Simulation summary

Formula, Space group, Case, Theory, Longest Mn–X distance (X = first-shell neighbor) [Å], Strain component in the direction normal to (001) [%]
Mn3Al5, Cmmm, -1.5% biaxial strain in the (001) plane, DFT (PBEsol), 2.755, 1.212